r2SCAN+rVV10 shifted to the HSE06 gap gives Ba₃In₂Sb₄ (Pnnm) a calculated offset of the absorption onset above the band gap of 0.15 eV, a direct-transition absorption onset at α = 10 × 10⁴ cm⁻¹ of 1.76 eV, an absorption coefficient at 589 nm from direct transitions of 15 per μm and a photovoltaic efficiency limit of a 0.5 μm film from direct optical transitions of 12.4 %.
r2SCAN shifted to the HSE06 gap gives RbKHgF₆ (P3m1) a calculated offset of the absorption onset above the band gap of 0.07 eV, a direct-transition absorption onset at α = 10 × 10⁴ cm⁻¹ of 2.65 eV, an absorption coefficient at 589 nm from direct transitions of 0.00 per μm and a photovoltaic efficiency limit of a 0.5 μm film from direct optical transitions of 9.1 %.
r2SCAN shifted to the HSE06 gap gives Sr₂ZnH₆ (P3̄m1) a calculated offset of the absorption onset above the band gap of 1.44 eV, a direct-transition absorption onset at α = 10 × 10⁴ cm⁻¹ of 4.19 eV, an absorption coefficient at 589 nm from direct transitions of 0.00 per μm and a photovoltaic efficiency limit of a 0.5 μm film from direct optical transitions of 1.9 %.
r2SCAN shifted to the HSE06 gap predicts that SrCaIn₄O₈ (R3m) has a calculated offset of the absorption onset above the band gap of 0.38 eV, a direct-transition absorption onset at α = 10 × 10⁴ cm⁻¹ of 3.70 eV, an absorption coefficient at 589 nm from direct transitions of 0.00 per μm and a photovoltaic efficiency limit of a 0.5 μm film from direct optical transitions of 9.6 %.
r2SCAN shifted to the HSE06 gap gives Al2GeSe (I-42d) a calculated offset of the absorption onset above the band gap of 0.57 eV, a direct-transition absorption onset at α = 10 × 10⁴ cm⁻¹ of 2.69 eV, an absorption coefficient at 589 nm from direct transitions of 0.042 per μm and a photovoltaic efficiency limit of a 0.5 μm film from direct optical transitions of 11.2 %.
r2SCAN shifted to the HSE06 gap gives Na₂TiSb₂S₆ (C2/m) a calculated offset of the absorption onset above the band gap of 0.09 eV, a direct-transition absorption onset at α = 10 × 10⁴ cm⁻¹ of 1.19 eV and a photovoltaic efficiency limit of a 0.5 μm film from direct optical transitions of 29.9 %.
r2SCAN shifted to the HSE06 gap predicts that SrRhTeO6 (P312) has a calculated offset of the absorption onset above the band gap of 0.02 eV, a direct-transition absorption onset at α = 10 × 10⁴ cm⁻¹ of 2.03 eV, an absorption coefficient at 589 nm from direct transitions of 16 per μm and a photovoltaic efficiency limit of a 0.5 μm film from direct optical transitions of 21.4 %.
r2SCAN+rVV10 shifted to the HSE06 gap gives RaDyAgTe₃ (Cmcm) (remark: 4f levels left out) a calculated offset of the absorption onset above the band gap of 0.45 eV, a direct-transition absorption onset at α = 10 × 10⁴ cm⁻¹ of 2.97 eV, an absorption coefficient at 589 nm from direct transitions of 1.3 per μm and a photovoltaic efficiency limit of a 0.5 μm film from direct optical transitions of 16.3 %.